Computed values

[r²SCAN+U] rhombohedral FeAlB₂O₆ (R3̄): rms displacement at 298 K (O, c) = 0.072 Å, rms displacement at 298 K (O, perpendicular to c) = 0.059 Å
[r²SCAN] SrPbSO6 (P312), on the lattice of CaPbSO6: lowest optical phonon at the zone centre (negative if imaginary) = -57.03 cm⁻¹, mean electronic relative permittivity = 3.946, long-wavelength refractive index (mean over directions) = 1.986, birefringence (extraordinary less ordinary index) = -0.347
[r²SCAN] Ta0.75W0.25 (Im-3m), random alloy: volume = 17 Å³ per atom
[r²SCAN+U] MnAlO3 (P-1): field gradient Vzz (Mn) = -2.30 ×10²¹ V/m², field gradient's asymmetry (Mn) = 0.51, quadrupole coupling size (Mn) = 18.3 MHz, highest NQR line (Mn) = 5.26 MHz, field gradient Vzz (Al) = -0.84 ×10²¹ V/m², field gradient's asymmetry (Al) = 0.49
[r²SCAN with spin–orbit coupling] orthorhombic MnRaF₄ (Cmc2₁): magnetic anisotropy constant = 0.0034 MJ/m³, magnetic anisotropy energy = 0.0021 meV per magnetic atom
[DD-RSH-CAM] cubic ZnCaRb₂F₆ (Fm3̄m), O replacing F, 1-in-24 replacement (remark: doubtful: the run may have ended in a false, metastable or unconverged electronic or spin state): calculated widest gap near the Fermi level = 6.006 eV, calculated gap between filled and empty levels = 0.000 eV, largest spin moment on one atom = 0.985 μB
[HSE] hexagonal Nb₂TiCaBa₄O₁₂ (P6₃mc): calculated least direct gap = 4.13 eV
[r²SCAN with spin–orbit coupling] rhombohedral AgBiSe2 (R-3m), electrons (remark: The undoped crystal's own electrons and holes change the coefficient by 10 μV/K or more up to 10¹⁸ per cm³ at 300 K, up to 10¹⁹ at 600 K and up to 10²⁰ at 900 K, and the second set's often at heavier doping and lower temperature too. Those values, of which some even have their sign reversed, hang on the gap, and on giving electrons and holes the same relaxation time. r2SCAN usually makes a gap too narrow. HSE06 gives these bands a gap of 0.38 eV): highest power factor over relaxation time (with a coefficient of at least 100 microvolt per K, 300 K) = 5.7 ×10¹⁰ W/(m K² s), highest power factor over relaxation time (with a coefficient of at least 100 microvolt per K, 600 K) = 21 ×10¹⁰ W/(m K² s)
[GGA-PBEsol] ScZrNi4Al2 (P-6m2), Ga substituting for Al, 25% Ga (remark: doubtful: differences from other cells or methods may come from unequal k-meshes, smearings or other settings): density of states within about 0.4 eV of the Fermi level = 0.650 states/eV per atom
[r²SCAN with HSE06 band edges] chalcopyrite AlGaN₂, Mg replacing Al, growth conditions giving the lowest defect formation energy (remark: further charges may be stable): formation energy with Fermi level at valence band top (charge 0) = 2.31 eV, formation energy with Fermi level at valence band top (charge -1) = 3.15 eV
[r²SCAN] InBiO4 (C2/c): lowest optical phonon at the zone centre (negative if imaginary) = 92.22 cm⁻¹
[GGA-PBEsol] tetragonal AlY₄S₃ (I4/mmm): density of states within about 0.2 eV of the Fermi level = 0.301 states/eV per atom, shear modulus (Hill average) = 50.51 GPa, Young's modulus (Hill average) = 126.0 GPa, elastic constant C11 = 203.3 GPa, elastic constant C12 = 24.59 GPa, elastic constant C13 = 20.43 GPa
[r²SCAN] monoclinic CrSc₂Tl₃S₆ (C2/m): hole mass (normal to the ab plane) = 0.18 m_e, hole mass (along a) = 0.93 m_e, hole mass (along b) = 0.95 m_e
[r²SCAN shifted to the HSE06 gap] Ca2Ir3O8 (C2/m): refractive index at 589 nm (at 6° from b) = 2.42, refractive index at 589 nm (at 13° from a) = 2.07, refractive index at 589 nm (at 33° from c) = 2.35
[r²SCAN] Mg2Pd9Sn (I4mm): volume = 15 Å³ per atom
[r²SCAN] triclinic silicon(IV) oxide (P1̄), (001) slab, outermost layer O, subsurface Si, from the bulk band edges: surface ionization energy = 10.6 eV; vs experimental value: SiO2 (amorphous): surface ionisation energy = 9.4 eV